Calculated properties

SrMg2N2 (P-3m1), Mg vacancy (V_{Mg})
functional: r2SCAN with HSE06 band edges
PL band width W(300 K) for electron capture by the -1 state: 0.45 eV

C14H12F2MnO6 (P21/c)
functional: r2SCAN+rVV10 shifted to the HSE06 gap
absorption threshold for vertical transitions at α = 1 μm⁻¹: 3.81 eV
calculated onset energy in excess of the band gap E_g: 0.10 eV
absorption threshold for vertical transitions at α = 10 μm⁻¹: 4.08 eV
direct optical absorption coefficient α at λ = 589 nm: 0.00 per μm
ideal solar cell efficiency η (thickness L = 0.5 μm, direct absorption): 0.3 %

Sc4Ta2Sn3C3 (C2/c)
functional: r²SCAN
ΔH_f: -0.75 eV/atom

Ti8FeRh3 (P4/mmm)
functional: r²SCAN
electron count per formula unit in the interstitial region: 0.37

YbGa2Al2 (I4/mmm)
functional: r²SCAN
Fermi-level density of states: 0.32 per eV per atom

MgAu5In4 (P1)
functional: r²SCAN
partial DOS of Au 5d states at E_F per eV and Au atom: 0.067
partial DOS of In 5s states at E_F per eV and In atom: 0.11
partial DOS of In 5p states at E_F per eV and In atom: 0.37

Mg4RhPtSn2 (P-6m2)
functional: r²SCAN
real part of the relative permittivity at 633 nm: 1.1
imaginary part of the relative permittivity at 633 nm: 19

Y6Ge2TeS3 (C2/m)
functional: r²SCAN
DOS at the Fermi level (SOC included): 0.28 per eV per atom

NaBS2O8 (P2/c)
functional: r²SCAN
lattice vibrational free energy at 50 K: 104 meV atom⁻¹
lattice vibrational free energy at 100 K: 103 meV atom⁻¹
lattice vibrational free energy at 200 K: 95 meV atom⁻¹
lattice vibrational free energy at 298 K: 81 meV atom⁻¹
lattice vibrational free energy at 600 K: 10 meV atom⁻¹
lattice vibrational free energy at 1000 K: -133 meV atom⁻¹

BaWN3 (P1)
functional: HSE06
calculated energy band gap: 1.77 eV

Ca4AuCu (I422), -1% biaxial strain in the (001) plane
functional: PBEsol
average volume per atom: 27.6 A^3/atom

largely disordered HfIr–a-HfO2 interface, with 2 interfacial O atoms per nm²
functional: r2SCAN with HSE06 band edges
remark: a learned potential made the glass; doubtful
p-type Schottky barrier height: 4.112 eV

Zr2V2GeSi (P4mm)
functional: r²SCAN
remark: metallic, and in good metals electrons carry most of the heat
ratio of bulk modulus to shear modulus: 1.75
speed of longitudinal sound waves: 6.29 km s⁻¹
transverse wave speed c_T: 3.58 km s⁻¹
average elastic wave velocity v_m: 3.98 km s⁻¹
T_Debye: 464 K
minimum phonon thermal conductivity: 1.1 W/mK

CaCuMg6O8 (P4/mmm)
functional: r2SCAN+U
Fermi-level density of states: 0.040 per eV per atom

Ca5(AsO4)3(O2) (P63/m)
functional: r²SCAN
hydrostatic bulk modulus: 67.7 GPa

BaMgH4 (Cmcm)
functional: r²SCAN
effective mass of electrons along the crystallographic b axis: 0.68 m_0
electron effective mass along a: 0.83 m_0
effective electron mass in the c direction: 0.92 m_0

corundum-type gallium oxide, C substituting for O (C_{O})
functional: r2SCAN with HSE06 band edges
number of unpaired spins in charge state +3: 1
number of unpaired spins in charge state +2: 0.00
number of unpaired spins in charge state 0: 0.00
number of unpaired spins in charge state -1: 1
number of unpaired spins in charge state -2: 0.00

Pt4B (Ccce)
functional: r²SCAN
occupation n_5d per Pt atom: 8.9
occupied Pt 5d band centre relative to E_F: -3.36 eV
occupation n_2p per B atom: 2.4
occupied B 2p band centre relative to E_F: -5.80 eV

KCu5V3O13 (P-1)
functional: r2SCAN+U with independent particles and r2SCAN+U's gap, where absorption reaches 1 per μm
remark: by direct transitions alone, 0.17 eV above the indirect gap
photon energy at which the absorption coefficient reaches 1 μm⁻¹: 1.98 eV

zinc hexafluorostannate (ZnSnF6) (R-3), Al substituting for Zn (Al_{Zn}), in the growth that favours it most
functional: r2SCAN with HSE06 band edges
remark: further charges may be stable
defect formation energy ΔH_D,q (q = +1, E_F = E_V): -4.29 eV
defect formation energy ΔH_D,q (q = -1, E_F = E_V): 7.66 eV

CoPdAs6 (C2/m), neutral As vacancy (V_{As}) (site 2 of 4), 32-atom cell, from the pure elements
functional: AM05
remark: doubtful: it includes the strain energy of another functional's geometry
energy of formation: 2.01 eV

DyPS4 (I41/acd), O substituting for S (O_{S}), site 32g at 0.07 0.0 0.84, in the growth that favours it most
functional: r2SCAN with HSE06 band edges
energy of defect formation with the Fermi level at the gap centre: 0.63 eV

Cs3TbF6 (Fm-3m), (1 1 0) facet, outermost layer 2 F, subsurface Cs3TbF2
functional: r²SCAN
remark: 4f levels left out
occupied surface-state energy referenced to the valence band top: 0.14 eV
unoccupied surface-state depth (E_c − E_ss): 0.23 eV
mean in-plane tensile surface stress: 0.2 N/m

EuAg4In8 (I4/mmm)
functional: r²SCAN
plasma energy ħω_p: 4.52 eV
root-mean-square Fermi velocity: 7.52 ×10⁵ m/s
resistivity–mean free path product (ρλ): 19.4 ×10⁻¹⁶ Ω m²
lowest plasma frequency ω_p: 4.49 eV
largest principal plasma frequency: 4.59 eV
resistivity–mean free path product along the best axis: 18.6 ×10⁻¹⁶ Ω m²

La3Co7Al2 (R-3m)
functional: r²SCAN
maximum local spin magnetic moment μ_spin within a sphere: 1.77 μ_B

zinc-blende Ge0.5Si0.5 (F-43m)
functional: r²SCAN
specific heat capacity at 300 K: 0.427 J/g·K

ScV2Ga4 (I4/mmm)
functional: r²SCAN
average volume per atom: 15.3 A^3/atom

LaHoPdTe3 (P21/m)
functional: HSE06
remark: 4f levels left out
calculated minimum direct energy gap: 0.23 eV

Rb2Li2SiO4 (C2/m)
functional: TASK
calculated energy band gap: 5.93 eV

SrTa2O6 (Pnma)
functional: r²SCAN
compression modulus: 137 GPa

MgBeSe2 (I-42d)
functional: the study of doping limits (r2SCAN+rVV10, against HSE06's band edges)
depth of the n-type pinning level below the bottom of the conduction band: 0.39 eV
p-type doping limit relative to the valence band maximum: -0.12 eV

Pt2Sc2O7 (Fd-3m)
functional: r²SCAN
mean atoms-in-molecules (AIM) charge on Pt: 1.64 e
mean atoms-in-molecules (AIM) charge on Sc: 2.15 e
mean atoms-in-molecules (AIM) charge on O: -1.08 e